crystal; symmetry; method; molar heat capacity at constant volume at 50 K [J/(mol K)]; molar heat capacity at constant volume at 100 K [J/(mol K)]; molar heat capacity at constant volume at 200 K [J/(mol K)]; molar heat capacity at constant volume at 298 K [J/(mol K)]; molar heat capacity at constant volume at 600 K [J/(mol K)]; molar heat capacity at constant volume at 1000 K [J/(mol K)]
rhombohedral aluminum selenate (Al2(SeO4)3); #148; r2SCAN; 39; 112; 224; 289; 374; 405